Calculated properties

- Cs₂MnTe₂ (space group Ibam): r²SCAN+rVV10 calculated Eg 2.49 eV